Simulation summary

1. RuSi [P2₁/c]: r2SCAN meta-GGA distance to the convex hull 77 meV/atom, cohesive energy 6.06 eV atom⁻¹, density of states at the Fermi energy 0.47 per eV per atom, γ_bare 2.22 mJ/(mol K²), crystallographic density Dx 8.31 g cm⁻³ [observed: RuSi (cubic): density 8.246 g/cm³]
2. Sn₂Zr₈Sb [C2/m]: r2SCAN meta-GGA distance to the convex hull 110 meV/atom, cohesive energy 5.37 eV atom⁻¹, density of states at the Fermi energy 0.90 per eV per atom, γ_bare 23.3 mJ/(mol K²), crystallographic density Dx 7.29 g cm⁻³, SOC-corrected formation energy -0.407 eV atom⁻¹
3. PtRh₂La₂Si₃ [Amm2]: r2SCAN meta-GGA distance to the convex hull 0.0 meV/atom, cohesive energy 5.99 eV atom⁻¹, density of states at the Fermi energy 0.42 per eV per atom, γ_bare 8.00 mJ/(mol K²), crystallographic density Dx 8.30 g cm⁻³, SOC-corrected formation energy -1.183 eV atom⁻¹
4. Al₃GaN₄ [Pmn2₁]: r2SCAN meta-GGA CV at 50 K 5.6 J/(mol K), CV at 100 K 29.6 J/(mol K), CV at 200 K 83.2 J/(mol K), CV at 298 K 124.0 J/(mol K), CV at 600 K 174.4 J/(mol K), CV at 1000 K 189.6 J/(mol K)
5. Ca₂SrTe₃ [P3̄m1]: r2SCAN meta-GGA frequency of the lowest Γ-point optical mode (negative values denote imaginary frequencies) 68.27 cm⁻¹, average linear thermal expansion coefficient at room temperature 14.98 ×10⁻⁶ K⁻¹, CTE perpendicular to c at room temperature 15.02 ×10⁻⁶ K⁻¹, linear thermal expansion coefficient parallel to the c axis at room temperature 14.89 ×10⁻⁶ K⁻¹, Grüneisen parameter at room temperature 1.463, Cp(300 K) 148.38 J/(mol K)
6. WNiCoCu [F-43m], on the lattice of WRhCoCu: PBEsol+DMFT Sommerfeld coefficient 21.820 mJ/(mol K²)
7. InAgTe₂ [R3m]: r²SCAN+rVV10 distance to the convex hull 63 meV/atom, cohesive energy 2.97 eV atom⁻¹, density of states at the Fermi energy 0.13 per eV per atom, γ_bare 1.20 mJ/(mol K²), crystallographic density Dx 5.91 g cm⁻³, SOC-corrected formation energy -0.259 eV atom⁻¹ [observed: InAgTe2 (I-42d): cohesive energy 2.68 eV per atom (heat of atomization), formation enthalpy -123 kJ/mol; InAgTe2 (chalcopyrite, I-42d): density 6.12 g/cm³ (X-ray)]
8. Mo₂AsP₃ [Cm]: r2SCAN meta-GGA distance to the convex hull 31 meV/atom, cohesive energy 4.53 eV atom⁻¹, density of states at the Fermi energy 0.17 per eV per atom, γ_bare 2.34 mJ/(mol K²), crystallographic density Dx 6.51 g cm⁻³
9. PbBaGeO₄ [P2₁2₁2₁]: r2SCAN meta-GGA vibrational entropy at 50 K 27.3 J/(mol K), vibrational entropy at 100 K 70.0 J/(mol K), vibrational entropy at 200 K 140.7 J/(mol K), vibrational entropy at 298 K 193.9 J/(mol K), vibrational entropy at 600 K 301.7 J/(mol K), vibrational entropy at 1000 K 387.1 J/(mol K)
10. W₂Nb₅Ta [I4/mmm]: r2SCAN meta-GGA distance to the convex hull 31 meV/atom, cohesive energy 7.02 eV atom⁻¹, density of states at the Fermi energy 1.07 per eV per atom, γ_bare 20.24 mJ/(mol K²), crystallographic density Dx 12.08 g cm⁻³, SOC-corrected formation energy -0.008 eV atom⁻¹
11. rhombohedral Y2Fe17N3 [R-3m]: r2SCAN meta-GGA distance to the convex hull 116 meV/atom, cohesive energy 4.90 eV atom⁻¹, density of states at the Fermi energy 0.41 per eV per atom, γ_bare 21.6 mJ/(mol K²), crystallographic density Dx 7.08 g cm⁻³
12. BiAsO₃ [P2₁/c]: r2SCAN meta-GGA vibrational entropy at 50 K 19.0 J/(mol K), vibrational entropy at 100 K 48.0 J/(mol K), vibrational entropy at 200 K 96.5 J/(mol K), vibrational entropy at 298 K 134.0 J/(mol K), vibrational entropy at 600 K 210.5 J/(mol K), vibrational entropy at 1000 K 272.0 J/(mol K)
13. In₃Rh₂La₂ [C2/m]: r2SCAN meta-GGA distance to the convex hull 56 meV/atom, cohesive energy 4.44 eV atom⁻¹, density of states at the Fermi energy 0.61 per eV per atom, γ_bare 10.01 mJ/(mol K²), crystallographic density Dx 8.38 g cm⁻³
14. Ni₅YP₂ [Immm]: r2SCAN meta-GGA distance to the convex hull 9 meV/atom, cohesive energy 5.02 eV atom⁻¹, density of states at the Fermi energy 0.72 per eV per atom, γ_bare 13.60 mJ/(mol K²), crystallographic density Dx 7.24 g cm⁻³
15. CaZn2Bi2 [P-3m1]: r²SCAN+rVV10 distance to the convex hull 59 meV/atom, cohesive energy 2.49 eV atom⁻¹, density of states at the Fermi energy 0.04 per eV per atom, γ_bare 0.45 mJ/(mol K²), crystallographic density Dx 7.27 g cm⁻³, SOC-corrected formation energy -0.332 eV atom⁻¹
16. MgTaRhIr [F-43m]: r2SCAN meta-GGA distance to the convex hull 26 meV/atom, cohesive energy 6.20 eV atom⁻¹, density of states at the Fermi energy 0.72 per eV per atom, γ_bare 6.80 mJ/(mol K²), crystallographic density Dx 13.53 g cm⁻³, SOC-corrected formation energy -0.640 eV atom⁻¹
17. BiMgLa₂ [P4/mmm]: r²SCAN+rVV10 distance to the convex hull 82 meV/atom, cohesive energy 3.86 eV atom⁻¹, density of states at the Fermi energy 0.22 per eV per atom, γ_bare 2.12 mJ/(mol K²), crystallographic density Dx 6.74 g cm⁻³, SOC-corrected formation energy -0.637 eV atom⁻¹
18. BTaO4 [I41/amd]: GGA-PBEsol absolute entropy at 298.15 K 70.44 J/(mol K)
19. RhCo₆Sc₁₂ [Im3̄]: r2SCAN meta-GGA distance to the convex hull 109 meV/atom, cohesive energy 4.52 eV atom⁻¹, density of states at the Fermi energy 0.72 per eV per atom, γ_bare 32.1 mJ/(mol K²), crystallographic density Dx 4.73 g cm⁻³
20. Sb₂TeSe₂ [R3m]: r²SCAN+rVV10 vibrational entropy at 50 K 41.0 J/(mol K), vibrational entropy at 100 K 101.0 J/(mol K), vibrational entropy at 200 K 179.0 J/(mol K), vibrational entropy at 298 K 227.0 J/(mol K), vibrational entropy at 600 K 313.0 J/(mol K), vibrational entropy at 1000 K 376.5 J/(mol K)
21. TiSi₃ [Imma]: PET-MAD, harmonic, on a structure that the potential relaxed and DFT didn't MLIP ratio of the top to the bottom of the first phonon gap (1 if gapless) 1, MLIP zero-point energy E_ZPE 54.6 meV/atom, harmonic lattice entropy at 298 K from ML force field phonons 82.4 J/(mol K)
22. SnIrTa [P4₂/mmc]: r²SCAN, harmonic, at constant volume constant-volume heat capacity at 298 K (r2SCAN, harmonic approximation) 71.4 J/(mol K)
23. MgHfPd2 [P4/mmm]: PBEsol+DMFT Sommerfeld coefficient 5.428 mJ/(mol K²)
24. MnSeAt [Pmmn]: r²SCAN+rVV10 distance to the convex hull 46 meV/atom, density of states at the Fermi energy 0.57 per eV per atom, γ_bare 4.02 mJ/(mol K²), crystallographic density Dx 6.54 g cm⁻³, SOC-corrected formation energy -0.561 eV atom⁻¹